## LaNpTe<sub>6</sub> in Amm2, #38
r²SCAN+rVV10 results
E<sub>form</sub>: -1.08 eV/atom

## Ag<sub>3</sub>Sn in Pmm2, #25
r2SCAN meta-GGA results
elastic stiffness constant C<sub>11</sub>: 109 GPa
elastic stiffness constant C<sub>12</sub>: 65.6 GPa
elastic stiffness constant C<sub>13</sub>: 76.9 GPa
elastic stiffness constant C<sub>22</sub>: 141 GPa
elastic stiffness constant C<sub>23</sub>: 63.9 GPa
elastic stiffness constant C<sub>33</sub>: 100 GPa

## Cd<sub>3</sub>ZnF<sub>8</sub> in Pm-3m, #221
r2SCAN meta-GGA results
mean net atomic charge of Cd from Bader analysis: 1.53 e
mean net atomic charge of Zn from Bader analysis: 1.55 e
mean net atomic charge of F from Bader analysis: -0.77 e

## GaMoO<sub>4</sub> in I4<sub>1</sub>md, #109, (100) facet, O termination above GaMoO<sub>2</sub>, from the bulk band edges
HSE06 hybrid DFT results
surface ionization energy: 6.90 eV